InGaO2 in R-3m by hybrid DFT (HSE06) → calculated band gap 0.00 eV
Co4 Si4 Zr3 in Immm, no. 71 by mBEEF → calculated band gap 0.00 eV